Simulation summary

Calculations on Sr$_{2}$Zn$_{2}$SnN$_{4}$ (R$\bar{3}$m) with r2SCAN meta-GGA yield a total magnetic moment of 0.00 μB/formula unit.
With r2SCAN+rVV10, we obtain for MnNi$_{3}$Ge$_{2}$ (P2$_{1}$/m) a net moment of 0.00 μB/formula unit.
With r2SCAN+rVV10, we obtain for SrMo$_{6}$Se$_{6}$ (P$\bar{6}$) a total spin moment of 0.00 μB per formula unit.
Calculations on Sc$_{8}$Ni$_{2}$In (C2/m) with r2SCAN meta-GGA yield a magnetic moment of 3.04 μB/formula unit.
With r2SCAN meta-GGA, we obtain for Be$_{7}$SiN$_{6}$ (P$\bar{3}$m1) a net magnetic moment of 0.00 μB/formula unit.
With HSE06 hybrid DFT, we obtain for CuGaSeS (I212121) a magnetic moment of 0.00 μB per formula unit.
With r2SCAN meta-GGA, we obtain for Na$_{3}$GaAs$_{2}$ (Ibam) a net moment per formula unit of 0.00 μB.
With GGA-PBEsol, we obtain for Sc$_{6}$Co$_{2}$NiPt$_{3}$ (I4mm) (remark: another spin order may be lower) a magnetic moment of 0.97 μB per formula unit.
Calculations on Gd$_{3}$Ir$_{2}$Te (Pmn2$_{1}$) with r2SCAN+rVV10 (remark: the magnetic order is undecided) yield a magnetic moment of 21.47 μB per formula unit.
Calculations on LuVPO (Pmma) with HSEsol yield a net moment per formula unit of 0.00 μB.
With r2SCAN meta-GGA, we obtain for VCr$_{2}$Si (Ama2) a net moment of 0.00 μB/formula unit.
With r2SCAN meta-GGA, we obtain for BaCa$_{2}$In$_{6}$O$_{12}$ (P$\bar{6}$) a total spin moment of 0.00 μB per formula unit.